First-principles data

- KGeP (No. 186): hybrid DFT (HSE06) calculated minimum direct energy gap 1.62 eV
- Hf₂CSn MAX phase (No. 194): DFT-PBEsol DOS within ~0.2 eV of E_F 0.372 states/eV per atom